Simulation summary

| crystal | symmetry | case | theory | remark | theoretical VBM–CBM gap [eV] | measured |
|---|---|---|---|---|---|---|
| PdNiP | P4/nmm, No. 129 | - | r2SCAN meta-GGA | - | 0.00 | - |
| Pu2CrBa3O9 | P-3m1, No. 164 | - | HSE06 hybrid DFT | - | 1.73 | - |
| Ti4PbCa3O12 | R-3, No. 148 | - | r2SCAN meta-GGA | - | 3.26 | - |
| IrSrNa2O4 | I-4m2, No. 119 | - | HSE06 hybrid DFT | - | 2.42 | - |
| SrTb1.5Sc0.5S4 | Pnma, No. 62 | configurationally random alloy | HSE06 hybrid DFT | 4f levels left out | 2.58 | - |
| TiSbTe | Immm | (100) surface, 11.1 Å film | HISS | - | 0.00 | - |
| Al4Ni2HfY | Amm2, No. 38 | (010) face, 6.1 Å film | HSE06 hybrid DFT | - | 0.00 | - |
| InSr2SbSe5 | Cmc21, No. 36 | - | HSE06 hybrid DFT | - | 1.48 | - |
| ZnAl4P2Se4 | C222 | - | r2SCAN meta-GGA | - | 2.38 | - |
| GaV2 | Cmcm, No. 63 | - | HSE06 hybrid DFT | - | 0.00 | - |
| Yb2O5C | Cmcm, No. 63 | - | r2SCAN meta-GGA | - | 0.73 | - |
| InCu2BS4 | I-4, No. 82 | - | HSE06 hybrid DFT | - | 2.46 | - |
| AlW2Ti | Imm2 | - | SOGGA | - | 0.00 | - |
| SnVCl6 | P-31c | - | HSE06 hybrid DFT | - | 1.92 | - |
| CdSe | Pmmn | - | HSE06 hybrid DFT | - | 1.61 | CdSe (phase not stated): band gap 1.74 eV (bulk, direct) |
| Zn4CaO5 | I4/mmm, No. 139 | - | GGA-PBEsol | - | 0.86 | - |